Computed values

DFT-r2SCAN gives La₂Y₉Sc intermetallic (P4/mmm) an elastic modulus c11 of 54.9 GPa, an elastic modulus c12 of 31.1 GPa, an elastic modulus c13 of 26.9 GPa, an elastic modulus c33 of 57.0 GPa, an elastic modulus c44 of 35.5 GPa and an elastic modulus c66 of 37.8 GPa. DFT-r2SCAN predicts that the calcium palladium platinum phosphide Ca₂Pd₂Pt₄P (I4/mmm) (remark: elastically unstable) has an elastic modulus c11 of 114 GPa, an elastic modulus c12 of 221 GPa, an elastic modulus c13 of 114 GPa, an elastic modulus c33 of 191 GPa, an elastic modulus c44 of -23.5 GPa and an elastic modulus c66 of 33.8 GPa. r²SCAN+U gives Na3Li3V2F12 (R-3c) an elastic modulus c11 of 80.2 GPa, an elastic modulus c12 of 31.8 GPa, an elastic modulus c13 of 32.2 GPa, an elastic modulus c33 of 78.7 GPa, an elastic modulus c44 of 24.5 GPa and an elastic modulus c14 of -1.3 GPa. r²SCAN+rVV10 gives Y6RhTe5 (C2/m) an elastic modulus c44 of 40.9 GPa, an elastic modulus c55 of 38.9 GPa, an elastic modulus c66 of 32.3 GPa and an elastic modulus c25 of 10.7 GPa.